Calculated properties

tetragonal InIr3Sc4 (space group P4/mmm, tetragonal) was studied in r²SCAN, where its number of electrons in occupied 5p states per In atom equals 2.6 and its mean energy of the filled indium 5p states measured from the Fermi level equals -2.84 eV.

tetragonal NiTiY (space group P4/nmm, tetragonal) was studied in r²SCAN, where its number of electrons in occupied 4d states per Y atom equals 2.2, its mean energy of the filled yttrium 4d states measured from the Fermi level equals -1.42 eV, its number of electrons in occupied 3d states per Ti atom equals 2.9, its mean energy of the filled titanium 3d states measured from the Fermi level equals -1.61 eV, its number of electrons in occupied 3d states per Ni atom equals 8.8 and its mean energy of the filled nickel 3d states measured from the Fermi level equals -2.37 eV.

K3Er2TmO6 (space group C2/m) was studied in r²SCAN, where its number of electrons in occupied 2p states per O atom equals 5.0 and its DOS-weighted average of E − E_VBM over occupied O 2p states equals -1.14 eV.

tetragonal Pt3NiLa2Ge4 (space group P-4m2, tetragonal) was studied in r²SCAN, where its number of electrons in occupied 5d states per La atom equals 2.2, its mean energy of the filled lanthanum 5d states measured from the Fermi level equals -2.81 eV, its number of electrons in occupied 4f states per La atom equals 0.2, its mean energy of the filled lanthanum 4f states measured from the Fermi level equals -2.11 eV, its number of electrons in occupied 3d states per Ni atom equals 8.9 and its mean energy of the filled nickel 3d states measured from the Fermi level equals -1.67 eV.

Within r2SCAN+rVV10, tetragonal SrK8Te6 (space group I-42m, tetragonal) is found to have a number of electrons in occupied 3p states per K atom of 6.0, a mean energy of the filled potassium 3p states measured from the Fermi level of -13.68 eV, a number of electrons in occupied 5s states per Te atom of 1.8, a mean energy of the filled tellurium 5s states measured from the Fermi level of -9.22 eV, a number of electrons in occupied 5p states per Te atom of 5.1 and a mean energy of the filled tellurium 5p states measured from the Fermi level of -0.76 eV.

Within r²SCAN, rhombohedral AlZn2Au4La (space group R-3m, rhombohedral) is found to have a number of electrons in occupied 5d states per La atom of 2.3, a mean energy of the filled lanthanum 5d states measured from the Fermi level of -2.38 eV, a number of electrons in occupied 4f states per La atom of 0.2, a mean energy of the filled lanthanum 4f states measured from the Fermi level of -2.23 eV, a number of electrons in occupied 5d states per Au atom of 9.7 and a mean energy of the filled gold 5d states measured from the Fermi level of -5.13 eV.

Within r²SCAN, ZrPt6Zn (space group P4/mmm) is found to have a number of electrons in occupied 4d states per Zr atom of 2.9, a mean energy of the filled zirconium 4d states measured from the Fermi level of -3.63 eV, a number of electrons in occupied 5d states per Pt atom of 9.0, a mean energy of the filled platinum 5d states measured from the Fermi level of -3.43 eV, a number of electrons in occupied 3d states per Zn atom of 10 and a mean energy of the filled zinc 3d states measured from the Fermi level of -7.10 eV.

Y3In11 (space group Immm) was studied in r²SCAN, where its number of electrons in occupied 4d states per Y atom equals 2.1, its mean energy of the filled yttrium 4d states measured from the Fermi level equals -2.11 eV, its number of electrons in occupied 5s states per In atom equals 1.1, its mean energy of the filled indium 5s states measured from the Fermi level equals -5.74 eV, its number of electrons in occupied 5p states per In atom equals 2.0 and its mean energy of the filled indium 5p states measured from the Fermi level equals -3.51 eV.

Within r²SCAN, hexagonal Sn3InLa5 (space group P63/mcm, hexagonal) is found to have a number of electrons in occupied 5p states per In atom of 1.7, a mean energy of the filled indium 5p states measured from the Fermi level of -1.65 eV, a number of electrons in occupied 5s states per Sn atom of 1.4, a mean energy of the filled tin 5s states measured from the Fermi level of -6.84 eV, a number of electrons in occupied 5p states per Sn atom of 2.9 and a mean energy of the filled tin 5p states measured from the Fermi level of -1.50 eV.

Within r²SCAN, orthorhombic Pt2Ca2Si3 (space group Cmcm, orthorhombic) is found to have a number of electrons in occupied 5d states per Pt atom of 9.1, a mean energy of the filled platinum 5d states measured from the Fermi level of -3.73 eV, a number of electrons in occupied 3p states per Si atom of 3.2 and a mean energy of the filled silicon 3p states measured from the Fermi level of -3.43 eV.

monoclinic Zn2Cs2Si8O19 (space group C2, monoclinic) was studied in r²SCAN, where its number of electrons in occupied 2p states per O atom equals 5.2 and its DOS-weighted average of E − E_VBM over occupied O 2p states equals -3.05 eV.

Within r²SCAN, orthorhombic Ga4CuPdSr2 (space group Amm2, orthorhombic) is found to have a number of electrons in occupied 4d states per Pd atom of 9.3, a mean energy of the filled palladium 4d states measured from the Fermi level of -3.58 eV, a number of electrons in occupied 3d states per Cu atom of 9.7, a mean energy of the filled copper 3d states measured from the Fermi level of -3.49 eV, a number of electrons in occupied 4s states per Ga atom of 1.3 and a mean energy of the filled gallium 4s states measured from the Fermi level of -6.16 eV.

Cu5Ag2 (space group C2/m) was studied in r²SCAN, where its number of electrons in occupied 3d states per Cu atom equals 9.8, its mean energy of the filled copper 3d states measured from the Fermi level equals -2.81 eV, its number of electrons in occupied 4d states per Ag atom equals 9.8 and its mean energy of the filled silver 4d states measured from the Fermi level equals -5.12 eV.

orthorhombic ZnRu5Y6 (space group Cmmm, orthorhombic) was studied in r²SCAN, where its number of electrons in occupied 4d states per Y atom equals 2.1, its mean energy of the filled yttrium 4d states measured from the Fermi level equals -1.80 eV, its number of electrons in occupied 4d states per Ru atom equals 7.5, its mean energy of the filled ruthenium 4d states measured from the Fermi level equals -1.48 eV, its number of electrons in occupied 3d states per Zn atom equals 9.9 and its mean energy of the filled zinc 3d states measured from the Fermi level equals -7.30 eV.

Within r²SCAN, tetragonal Fe5WSc2B2 (space group P4/mbm, tetragonal) is found to have a number of electrons in occupied 3d states per Sc atom of 2.0, a mean energy of the filled scandium 3d states measured from the Fermi level of -2.30 eV, a number of electrons in occupied 5d states per W atom of 5.1, a mean energy of the filled tungsten 5d states measured from the Fermi level of -2.79 eV, a number of electrons in occupied 3d states per Fe atom of 6.7 and a mean energy of the filled iron 3d states measured from the Fermi level of -2.67 eV.

monoclinic CuLa2PN (space group P21/m, monoclinic) was studied in r²SCAN, where its number of electrons in occupied 5d states per La atom equals 1.9, its mean energy of the filled lanthanum 5d states measured from the Fermi level equals -2.66 eV, its number of electrons in occupied 4f states per La atom equals 0.2, its mean energy of the filled lanthanum 4f states measured from the Fermi level equals -2.49 eV, its number of electrons in occupied 3d states per Cu atom equals 9.6 and its mean energy of the filled copper 3d states measured from the Fermi level equals -3.72 eV.

orthorhombic ZnLaRbTe3 (space group Cmcm, orthorhombic) was studied in r2SCAN+rVV10, where its number of electrons in occupied 4p states per Rb atom equals 6.0, its DOS-weighted average of E − E_VBM over occupied Rb 4p states equals -10.86 eV, its number of electrons in occupied 5d states per La atom equals 1.9, its number of electrons in occupied 4f states per La atom equals 0.2, its DOS-weighted average of E − E_VBM over occupied La 4f states equals -0.83 eV and its number of electrons in occupied 3d states per Zn atom equals 10.

orthorhombic RuCr5Ta6 (space group Immm, orthorhombic) was studied in r²SCAN, where its number of electrons in occupied 5d states per Ta atom equals 3.9, its mean energy of the filled tantalum 5d states measured from the Fermi level equals -2.35 eV, its number of electrons in occupied 3d states per Cr atom equals 5.2, its mean energy of the filled chromium 3d states measured from the Fermi level equals -1.56 eV, its number of electrons in occupied 4d states per Ru atom equals 7.3 and its mean energy of the filled ruthenium 4d states measured from the Fermi level equals -3.20 eV.

monoclinic Al3Ag2Sr2 (space group C2/m, monoclinic) was studied in r²SCAN, where its number of electrons in occupied 4d states per Ag atom equals 9.8, its mean energy of the filled silver 4d states measured from the Fermi level equals -5.75 eV, its number of electrons in occupied 3p states per Al atom equals 2.7 and its mean energy of the filled aluminum 3p states measured from the Fermi level equals -2.58 eV.

Within r2SCAN+rVV10, monoclinic Pt5PdTe12 (space group C2/m, monoclinic) is found to have a number of electrons in occupied 4d states per Pd atom of 9.1, a mean energy of the filled palladium 4d states measured from the Fermi level of -4.05 eV, a number of electrons in occupied 5d states per Pt atom of 8.8, a mean energy of the filled platinum 5d states measured from the Fermi level of -4.37 eV, a number of electrons in occupied 5s states per Te atom of 1.9 and a mean energy of the filled tellurium 5s states measured from the Fermi level of -11.92 eV.

Within r²SCAN, tetragonal AlZn7 (space group I4/mmm, tetragonal) is found to have a number of electrons in occupied 3d states per Zn atom of 10, a mean energy of the filled zinc 3d states measured from the Fermi level of -7.91 eV, a number of electrons in occupied 3p states per Al atom of 3.3 and a mean energy of the filled aluminum 3p states measured from the Fermi level of -4.25 eV.

Within r²SCAN, KTlTeO3 (space group P-3) is found to have a number of electrons in occupied 3p states per K atom of 6.0, a DOS-weighted average of E − E_VBM over occupied K 3p states of -12.14 eV, a number of electrons in occupied 6s states per Tl atom of 1.9, a DOS-weighted average of E − E_VBM over occupied Tl 6s states of -3.59 eV, a number of electrons in occupied 6p states per Tl atom of 0.6 and a DOS-weighted average of E − E_VBM over occupied Tl 6p states of -2.52 eV.

Within r²SCAN, CsS2AtO8 (space group C2/m) is found to have a number of electrons in occupied 5p states per Cs atom of 6.0, a DOS-weighted average of E − E_VBM over occupied Cs 5p states of -5.58 eV, a number of electrons in occupied 3p states per S atom of 1.2, a DOS-weighted average of E − E_VBM over occupied S 3p states of -6.21 eV, a number of electrons in occupied 6p states per At atom of 3.2 and a DOS-weighted average of E − E_VBM over occupied At 6p states of -2.72 eV.

Within r²SCAN, SrYIn (space group P4/nmm) is found to have a number of electrons in occupied 4d states per Y atom of 1.9, a mean energy of the filled yttrium 4d states measured from the Fermi level of -1.35 eV, a number of electrons in occupied 5s states per In atom of 1.4, a mean energy of the filled indium 5s states measured from the Fermi level of -5.35 eV, a number of electrons in occupied 5p states per In atom of 3.2 and a mean energy of the filled indium 5p states measured from the Fermi level of -1.11 eV.

Within r²SCAN, monoclinic Nb3Sb3O13 (space group Cm, monoclinic) is found to have a number of electrons in occupied 4d states per Nb atom of 2.5, a DOS-weighted average of E − E_VBM over occupied Nb 4d states of -3.76 eV, a number of electrons in occupied 5s states per Sb atom of 1.2, a DOS-weighted average of E − E_VBM over occupied Sb 5s states of -6.11 eV, a number of electrons in occupied 5p states per Sb atom of 1.3 and a DOS-weighted average of E − E_VBM over occupied Sb 5p states of -3.64 eV.

Within r²SCAN, triclinic Rb3InI6O18 (space group P-1, triclinic) is found to have a number of electrons in occupied 5p states per I atom of 2.2, a DOS-weighted average of E − E_VBM over occupied I 5p states of -5.09 eV, a number of electrons in occupied 2p states per O atom of 5.0 and a DOS-weighted average of E − E_VBM over occupied O 2p states of -2.36 eV.

Within r2SCAN+U, monoclinic V3OF5 (space group C2/m, monoclinic) is found to have a number of electrons in occupied 3d states per V atom of 3.3, a DOS-weighted average of E − E_VBM over occupied V 3d states of -1.57 eV, a number of electrons in occupied 2p states per O atom of 5.0, a DOS-weighted average of E − E_VBM over occupied O 2p states of -4.08 eV, a number of electrons in occupied 2p states per F atom of 5.7 and a DOS-weighted average of E − E_VBM over occupied F 2p states of -7.05 eV.

Within r2SCAN+U, orthorhombic MnPbLiO4 (space group Imma, orthorhombic) is found to have a number of electrons in occupied 2p states per O atom of 5.0 and a DOS-weighted average of E − E_VBM over occupied O 2p states of -3.02 eV.

Within r2SCAN+rVV10, tetragonal RbTlSe2H2 (space group I4/m, tetragonal) is found to have a number of electrons in occupied 4p states per Rb atom of 6.0, a DOS-weighted average of E − E_VBM over occupied Rb 4p states of -10.52 eV, a number of electrons in occupied 6s states per Tl atom of 1.9, a DOS-weighted average of E − E_VBM over occupied Tl 6s states of -4.41 eV, a number of electrons in occupied 6p states per Tl atom of 1.0 and a number of electrons in occupied 1s states per H atom of 0.6.

Within r²SCAN, orthorhombic MnY2C2 (space group Pnma, orthorhombic) is found to have a number of electrons in occupied 4d states per Y atom of 2.0, a number of electrons in occupied 3d states per Mn atom of 5.7, a mean energy of the filled manganese 3d states measured from the Fermi level of -2.52 eV, a number of electrons in occupied 2p states per C atom of 3.3 and a mean energy of the filled carbon 2p states measured from the Fermi level of -3.09 eV.

Within r²SCAN, tetragonal ZnAg2SiO4 (space group I-4, tetragonal) is found to have a number of electrons in occupied 2p states per O atom of 5.2 and a DOS-weighted average of E − E_VBM over occupied O 2p states of -3.60 eV.

Within r²SCAN, monoclinic AcYRb2O4 (space group P2/m, monoclinic) is found to have a number of electrons in occupied 4p states per Rb atom of 5.9, a DOS-weighted average of E − E_VBM over occupied Rb 4p states of -10.56 eV, a number of electrons in occupied 4d states per Y atom of 1.2, a DOS-weighted average of E − E_VBM over occupied Y 4d states of -1.83 eV, a number of electrons in occupied 6d states per Ac atom of 1.2 and a DOS-weighted average of E − E_VBM over occupied Ac 6d states of -1.95 eV.